Calculated properties

ZnSnN₂ (zinc tin nitride) (P6̄m2) | PBE+D3(BJ) | unit cell volume (Z = 1) 59.51 Å³ | volume per atom 14.88 Å³
Np₃K₂CsS₈ (Pc) | r2SCAN+rVV10 | unit cell volume (Z = 2) 893.8 Å³
Ga₃Cu₂Sc (P6/mmm) | PBEsol | volume of the unit cell (6 atoms) 91.01 Å³ | volume per atom 15.17 Å³
Zr7Ga4C5 (P-3m1) | r²SCAN | volume of the conventional unit cell (16 atoms) 248.8 Å³